First-principles data

r²SCAN gives AgCuHgSiS4 (I-4, No. 82) a centroid of the Ag-projected phonon DOS of 72 cm-1, a centroid of the Cu-projected phonon DOS of 111 cm-1, a centroid of the Hg-projected phonon DOS of 53 cm-1, a centroid of the Si-projected phonon DOS of 372 cm-1 and a centroid of the S-projected phonon DOS of 264 cm-1. r2SCAN + SOC predicts that Cu2SiSe2S (Cmc21, No. 36) (remark: The undoped crystal's own electrons and holes change the coefficient by 10 μV/K or more up to 10¹⁸ per cm³ at 900 K, and the second set's often at heavier doping and lower temperature too. Those values hang on the gap, and on giving electrons and holes the same relaxation time. r2SCAN usually makes a gap too narrow. HSE06 gives these bands a gap of 1.87 eV) has an intrinsic conductivity normalised by the relaxation time τ at 600 K of 0.00013 ×10¹⁸ per Ω m s and an intrinsic conductivity normalised by the relaxation time τ at 900 K of 0.0097 ×10¹⁸ per Ω m s. HSE gives a Vac_Te⁰ center in Hg4S2SeTe (I-42m, No. 121) (periodic cell with 32 atoms) a theoretical widest gap in the density of states around EF of 0.861 eV and a theoretical energy of the lowest unoccupied state relative to the highest occupied state of 0.861 eV. r2SCAN with independent particles and HSE06's gap gives CuPt-ordered GaAlAs2 (R3m, No. 160) a polarization anisotropy of the absorption onset of 0.07 eV and an ε∞ (IPA) of 9.24.